K2NiF4-type rubidium tetrafluorozincate by MACE-MPA-0 (machine-learned potential) -> volume per atom 17.8 Å³/atom